With LDA, we obtain for AsTe [Fm3̄m] a unit cell volume of 198.7 Å³ and a number of atoms in the cell of 8.
With r²SCAN+SOC, we obtain for cubic antiperovskite Sr₃SnO a unit cell volume (5 atoms) of 136.2 Å³ and a volume per atom of 27.24 Å³.
Calculations on Na₂EuP₄O₁₂ [P4/nbm] with r²SCAN yield a unit cell volume of 483.4 Å³ and a number of atoms in the cell of 38.
With r²SCAN, we obtain for Cs₂CaMgBi₂ [P4̄m2] a unit cell volume of 252.0 Å³ and a number of formula units Z of 1.
With r²SCAN+rVV10, we obtain for InAuO₂ [P6₃/mmc] a unit cell volume of 116.5 Å³ and a number of formula units Z of 2.
With r²SCAN+rVV10, we obtain for Ba4Sb2O [P21/m] a unit cell volume (14 atoms) of 526.8 Å³.
With r²SCAN+rVV10, we obtain for KGaSe2 [C2/c] a unit cell volume of 1789 Å³ and a number of formula units Z of 16.
With PET-OMat-S (machine-learned potential), we obtain for Ge₃Si₂C₃ [P3m1] a unit cell volume of 111.5 Å³ and a number of formula units Z of 1.
Calculations on KTaO3 [Pm-3m] with HSE06 yield a unit cell volume of 63.42 Å³ and a number of formula units Z of 1.
Calculations on Hf₂CN₄ [P3̄m1] with vdW-DF yield a unit cell volume of 89.66 Å³, a number of atoms in the cell of 7 and a volume per atom of 12.81 Å³.
Calculations on hcp thallium with rVV10 yield a unit cell volume (2 atoms) of 62.94 Å³.
Calculations on 2H-strontium nickelate with vdW-DF yield a unit cell volume of 128.0 Å³ and a number of formula units Z of 2.